Computed values

HSE06 gives potassium calcium bromide (space group Cmcm) (-1.5% biaxial strain in the (001) plane) a longest Ca–X distance (X = first-shell neighbor) of 2.907 Å and a lattice strain perpendicular to the (001) planes of 0.927 %.